We ran r2SCAN meta-GGA on C4 N1 Nb4 Sc1 (P4/nmm) and found that its superconducting gap variation across the Fermi surface (r2SCAN, SOC-corrected where applicable) is 49 %, its intrinsic London penetration depth from r²SCAN, with any correction for spin-orbit coupling is 48 nm, its r2SCAN superconducting coherence length in the clean limit, including any spin-orbit correction is 48 nm, its λep⟨(ħω)²⟩ in r²SCAN, including any correction for spin–orbit coupling is 1142 meV² and its Allen-Dynes logarithmic average frequency ωln (r2SCAN, any SOC correction included) is 24.9 meV.